First-principles data

We ran PBE+D3(BJ) on SbInSe2Te in Cm and found that its mean In–neighbor distance (6 nearest neighbors) is 2.893 Å.
When CuInW2O8 in C2/c is calculated with r2SCAN meta-GGA, the mean In–neighbor distance (6 nearest neighbors) is 2.166 Å.